Compound	Space group	Method	Remark	Result
Zr2Pd2AlBi	I-42d, No. 122	r²SCAN + SOC	The undoped crystal's own electrons and holes change the coefficient by 10 μV/K or more up to 10¹⁹ per cm³ at 600 K and up to 10²⁰ at 900 K, and the second set's often at heavier doping and lower temperature too. Those values, of which some even have their sign reversed, hang on the gap, and on giving electrons and holes the same relaxation time. HSE06 gives these bands a gap of 0.68 eV	ratio of electrical conductivity to relaxation time at 300 K without doping 4.4e-05 ×10¹⁸ per Ω m s; ratio of electrical conductivity to relaxation time at 600 K without doping 0.040 ×10¹⁸ per Ω m s; ratio of electrical conductivity to relaxation time at 900 K without doping 0.49 ×10¹⁸ per Ω m s
AgIn3Sb2Te2	P-4m2, No. 115	HSE	-	computed Eg 0.44 eV
LaCoSb3	Pbcm, No. 57	r²SCAN	-	local magnetic moment on Co 0.78 μ_B
TaNbMoCr	F-43m	r²SCAN	-	CIELAB lightness L* 79; CIELAB a* -1; CIELAB b* 0.00; colour coordinate C* (CIELAB) 1
Sc4NiRh2Pt	R-3m, No. 166	r²SCAN	-	formation energy from the elements -0.97 eV/atom
ScAl4B3N8	P3m1, No. 156	r²SCAN+D3(BJ)	-	density of states within about 0.4 eV of the Fermi energy 0.241 states/eV per atom
Sc4AsTe3	Cmmm, No. 65	r²SCAN+rVV10	-	B0 73 GPa
PuGeF6	Fm-3m, No. 225	HSE	-	computed Eg 2.67 eV
Ag4PuF10	I4/m, No. 87	r²SCAN	-	magnitude of ms(Ag) with SOC 0.29 μ_B; magnitude of ms(Pu) with SOC 3.26 μ_B; net spin magnetisation including spin-orbit coupling 1.91 μB per formula unit
Al5Ag	Pmma, No. 51	PET-OMat-S (machine-learned potential)	-	B0 75 GPa
Sc2Rh5Ge	Pbam, No. 55	r²SCAN	-	electric field gradient Vzz at Sc -0.59 ×10²¹ V/m²; EFG asymmetry (Sc) 0.49; absolute value of eQV_zz/h at the scandium nucleus 3.12 MHz; highest pure quadrupole resonance frequency of scandium 0.652 MHz; electric field gradient Vzz at Ge -5.65 ×10²¹ V/m²; EFG asymmetry (Ge) 0.84
Sr8AuIn2	C2/m, No. 12	r²SCAN	-	electric field gradient Vzz at In -8.65 ×10²¹ V/m²; EFG asymmetry (In) 0.65; absolute value of eQV_zz/h at the indium nucleus 162 MHz; highest pure quadrupole resonance frequency of indium 26.0 MHz